| compound | symmetry | theory | result |
|---|---|---|---|
| PdTi15Sn4O40 | P-1 | r2SCANh | unit cell volume 640.8 Å³; number of formula units Z 1 |
| LiSnS | C2/m | r²SCAN | unit cell volume 613.9 Å³; number of formula units Z 8 |
| Rb₃AgF₄ | Immm | r²SCAN | unit-cell volume (Z = 2) 330.5 Å³ |
| Hf2SiGe | Pmmm | rev-vdW-DF2 | volume of the unit cell 73.53 Å³; number of formula units Z 1; volume per atom 18.38 Å³ |
| Tl₂TeBr₆ | I4/m | r²SCAN | volume of the unit cell (Z = 2) 610.9 Å³ |
| KRbAl₂Si₂ | P4mm | GGA-PBEsol | volume of the unit cell 152.8 Å³; number of formula units Z 1 |
| Ti3Cu2NiGaAl2 | Amm2 | GGA-PBEsol | unit cell volume 251.7 Å³; number of atoms in the cell 18; volume per atom 13.98 Å³ |
| TaIrCuIn | F-43m | r²SCAN | unit cell volume 255.0 Å³; number of atoms in the cell 16; volume per atom 15.94 Å³ |